Simulation summary

crystal, symmetry, method, magnetic moment [μB per formula unit]
Pb3Ru3O10, I41/amd, DFT (r2SCAN), 0.00